DFT results

| Formula | Space group | Case | Theory | Remark | Result |
|---|---|---|---|---|---|
| AgPSe | Pnma | (100) surface, 12.3 Å film | DFT (r2SCAN) | - | work function 4.6 eV |
| MgMo2O4 | Fd-3m | - | hybrid DFT (HSE06) | - | volume 12 Å³ per atom |
| Hf2PtNiSi4 | Pm | -1.5% biaxial strain in the (001) plane | revTPSS | - | computed band gap 0.0 eV |
| Sc4Mg5 | I4/mmm | - | DFT (r2SCAN) | - | electrons outside the atoms per formula unit 0.82 |
| SrV2O6 | Pnma | O 1s core level, reference: IrO2, in space group 136 | DFT (r2SCAN) | - | binding energy from the valence band top 527.70 eV; binding energy shift -2.30 eV; initial state part of the shift -3.44 eV; screening part of the shift 1.13 eV |
| Cs4CaU3O12 | Im-3m | - | DFT (r2SCAN) | - | energy above hull 37 meV/atom; cohesive energy 5.76 eV/atom; density 7.15 g/cm³; formation energy with spin-orbit coupling -3.025 eV/atom |
| Bi3ScO7 | C2221 | - | HSE06 + spin-orbit coupling | - | undoped conductivity over relaxation time (a, 300 K) 0.50 ×10¹⁸ per Ω m s; undoped conductivity over relaxation time (a, 600 K) 4.3 ×10¹⁸ per Ω m s; undoped conductivity over relaxation time (a, 900 K) 11 ×10¹⁸ per Ω m s; undoped conductivity over relaxation time (b, 300 K) 0.20 ×10¹⁸ per Ω m s; undoped conductivity over relaxation time (b, 600 K) 1.5 ×10¹⁸ per Ω m s; undoped conductivity over relaxation time (b, 900 K) 3.3 ×10¹⁸ per Ω m s |
| Co2HfNb4Se12 | C2/m | - | r²SCAN+rVV10 | - | plasma frequency 1.59 eV; rms Fermi velocity 3.59 ×10⁵ m/s; resistivity times mean free path 75.3 ×10⁻¹⁶ Ω m²; lowest plasma frequency 0.13 eV; highest plasma frequency 2.72 eV; resistivity times mean free path along best axis 25.9 ×10⁻¹⁶ Ω m² |
| ScAl3O6 | P-6m2 | - | DFT (r2SCAN) | - | formation energy -3.2 eV per atom |
| Rb2AgNbS4 | Fddd | niobium-site tungsten | hybrid DFT (HSE06) | - | transition level above valence band (+1/0) 1.82 eV; transition level below conduction band (+1/0) 1.31 eV; transition level above valence band (0/-1) 3.06 eV; transition level below conduction band (0/-1) 0.07 eV |
| Sr7CaPd2O12 | R32 | - | DFT (r2SCAN) | - | distance to the next valence band 0.22 eV |
| lapieite (CuNiSbS3) | - | - | r²SCAN + spin-orbit coupling | The undoped crystal's own electrons and holes change the coefficient by 10 μV/K or more up to 10¹⁹ per cm³ at 600 K and up to 10²⁰ at 900 K, and the second set's often at heavier doping and lower temperature too. Those values hang on the gap, and on giving electrons and holes the same relaxation time. r2SCAN usually makes a gap too narrow | undoped Seebeck coefficient (c, 300 K) -231 μV/K; undoped Seebeck coefficient (c, 600 K) -118 μV/K |
| ordered SrSe0.5S0.5 | R-3m | - | perturbation theory (r²SCAN) | - | electronic permittivity, as AMSET was given it 4.5 |
| K2Cu3Zn(PO4)3F | P21/m | - | r²SCAN+U | - | energy above hull 0.0 meV/atom; density 3.83 g/cm³ |
| SrCaSn | Pnma | calcium-site lanthanum | r²SCAN with HSE06 band edges | - | transition level above valence band (+1/0) 0.66 eV; transition level below conduction band (+1/0) 0.01 eV |
| SrBi2O4 | C2/m | -1.5% biaxial strain in the (100) plane | r²SCAN+D3(BJ) | without LO-TO splitting | highest zone-center phonon 675 cm⁻¹ |
| melt-quenched amorphous AlLaOxNy (Al:La = 54:46, O:N = 86:14) | - | - | r²SCAN+rVV10 | a learned potential made the glass; this method failed its lab check; its conductivities tend to be low | Allen-Feldman thermal conductivity (600 K) 0.908 W/(m K) |
| IrCuSn4 | I41/amd | - | DFT (r2SCAN) | - | plasma frequency 4.61 eV; rms Fermi velocity 7.51 ×10⁵ m/s; resistivity times mean free path 18.5 ×10⁻¹⁶ Ω m²; lowest plasma frequency 4.60 eV; highest plasma frequency 4.61 eV; resistivity times mean free path along best axis 18.4 ×10⁻¹⁶ Ω m² |
| Fm-3m Ir(100) on P-4m2 InGaAs2(001) [zincblende (100)] | - | - | r²SCAN+rVV10 | - | shortest distance across 2.45 Å; interface dipole 1.30 eV |
| AuIn | P63/mmc | - | DFT (r2SCAN) | - | bulk modulus 86 GPa |
| mercury telluride | F-43m | - | r²SCAN+rVV10 | - | rms displacement along one axis at 298 K (Hg) 0.215 Å; rms displacement along one axis at 298 K (Te) 0.159 Å |
| CaSnSeS | Pmm2 | electrons | r²SCAN + spin-orbit coupling | The undoped crystal's own electrons and holes change the coefficient by 10 μV/K or more up to 10¹⁸ per cm³ at 300 K, up to 10¹⁹ at 600 K and up to 10¹⁹ at 900 K, and the second set's often at heavier doping and lower temperature too. Those values, of which some even have their sign reversed, hang on the gap, and on giving electrons and holes the same relaxation time. r2SCAN usually makes a gap too narrow. HSE06 gives these bands a gap of 0.13 eV | highest power factor over relaxation time (300 K) 4.8 ×10¹⁰ W/(m K² s); highest power factor over relaxation time (600 K) 21 ×10¹⁰ W/(m K² s); highest power factor over relaxation time (900 K) 48 ×10¹⁰ W/(m K² s) |
| amorphous Si3N4 | - | interstitial Li, mean over sites | hybrid DFT (HSE06) | this method missed its lab check in oxides; a learned potential made the glass; only 1 of 6 sites gave a value | vertical level above valence band (charge 0 to +1) 1.46 eV; vertical level below conduction band (charge 0 to +1) 2.98 eV |
| empressite (AgTe) | - | - | r²SCAN+rVV10 | has imaginary modes; without LO-TO splitting | highest zone-center phonon 154 cm⁻¹ |